Simulation summary

1. Mg5MnRh6 (Cmmm): r²SCAN average Mg Bader charge 1.59 e, average Mn Bader charge 0.76 e, average Rh Bader charge -1.45 e
2. VCrP2 (P-3m1): r²SCAN average V Bader charge 1.24 e, average Cr Bader charge 1.03 e, average P Bader charge -1.14 e
3. ScCd7 (Cmcm): r²SCAN average Sc Bader charge 1.43 e, average Cd Bader charge -0.20 e
4. YSc2Ga (Cmcm): r²SCAN average Y Bader charge 1.03 e, average Sc Bader charge 0.73 e, average Ga Bader charge -2.49 e